First-principles data

delafossite InAgO2 (space group R-3m) was studied in PET-OMAD-S (machine-learned potential), where its unit cell volume (hexagonal axes, 12 atoms) equals 176.1 Å³.

Within MACE-MPA-0 (machine-learned potential), Ba2BiTaO6 (space group Amm2, #38) is found to have a unit cell volume of 346.8 Å³ and a number of atoms in the cell of 20.

Within rVV10, Hf4Ni4Bi3Sb (space group Fmm2, #42) is found to have a unit cell volume of 1077 Å³ and a number of atoms in the cell of 48.

Within PBEsol, Ga4Si (space group I4/m, #87) is found to have a unit cell volume (10 atoms) of 171.5 Å³.

Within HSE06, Ta4Cu2Ni (space group Cmmm, #65) is found to have a unit cell volume (Z = 2) of 210.9 Å³ and a volume per atom of 15.06 Å³.

Ca3AlAs3 (space group Pnma) was studied in r²SCAN, where its unit cell volume (28 atoms) equals 688.5 Å³ and its volume per atom equals 24.59 Å³.

Rb2LiIrI5Br (space group Cm, #8) was studied in vdW-DF2, where its unit cell volume equals 784.4 Å³ and its number of formula units Z equals 2.

Within PBE+D3(BJ), In3GaTeSe3 (space group Pm, #6) is found to have a unit cell volume of 235.2 Å³ and a number of formula units Z of 1.

Within PBEsol, Ba2YPaO6 (space group Fm-3m) is found to have a unit cell volume (Z = 4) of 668.1 Å³.

Within r²SCAN, BaCaZnP2 (space group Cmc21, #36) is found to have a unit cell volume of 497.2 Å³ and a number of atoms in the cell of 20.

Within PET-MAD-S 1.6 (machine-learned potential), KAlTe2 (space group I4/mcm, #140) is found to have a unit cell volume of 519.6 Å³ and a number of atoms in the cell of 16.

Within r2SCAN+rVV10, KBa2CrTe5 (space group P21/m, #11) is found to have a unit cell volume of 604.1 Å³, a number of atoms in the cell of 18 and a volume per atom of 33.56 Å³.

Within r2SCAN+rVV10, In2AlP3 (space group I-4m2, #119) is found to have a unit cell volume of 283.8 Å³, a number of atoms in the cell of 12 and a volume per atom of 23.65 Å³.

Within optB86b-vdW, Ni (space group Fm-3m) is found to have a unit cell volume of 42.41 Å³ and a number of atoms in the cell of 4.

LaYV2O6 (space group P-3m1, #164) was studied in PBEsol, where its unit cell volume equals 129.6 Å³, its number of formula units Z equals 1 and its volume per atom equals 12.96 Å³.

AgBS2 (space group I-42d) was studied in MACE-MPA-0 (machine-learned potential), where its unit cell volume equals 259.0 Å³, its number of atoms in the cell equals 16 and its volume per atom equals 16.19 Å³.